At the DFT (r2SCAN) level, GaMo$_2$Ti$_3$ (Cmmm) shows a small-sphere absorption in water over the 400–700 nm range of 11 μm²/μm³ and a small-sphere absorption in water over the 700–1350 nm range of 4.1 μm²/μm³.
At the DFT (r2SCAN) level, TaTi$_7$N$_8$ (Fm-3m) shows a small-sphere absorption in water over the 400–700 nm range of 50 μm²/μm³ and a small-sphere absorption in water over the 700–1350 nm range of 1.1 μm²/μm³.